First-principles data

Sc3BIn (R-3m) was studied in GGA-PBE (remark: doubtful), where its average DOS within approximately ±0.4 eV of the Fermi level equals 0.827 states/eV per atom.